Computed values

* triclinic RbTlS₄ (space group P1): r2SCAN+rVV10 energy above the convex hull 33 meV per atom, E_coh 3.09 eV atom⁻¹, ρ_calc 4.07 g/cm^3, formation energy with SOC -0.490 eV atom⁻¹
* As5Te7I (space group Cm): r2SCAN+rVV10 energy above the convex hull 29 meV per atom, E_coh 2.64 eV atom⁻¹, ρ_calc 5.86 g/cm^3, formation energy with SOC -0.002 eV atom⁻¹